First-principles data

Ca₂H₃I in P3̄m1, ion: H, by: vacancy, directions: 1 / a learned potential (on structures that it relaxed and DFT didn't) / activation energy for hydrogen migration by the vacancy mechanism along the most favourable path, from a machine-learned interatomic potential: 0.10 eV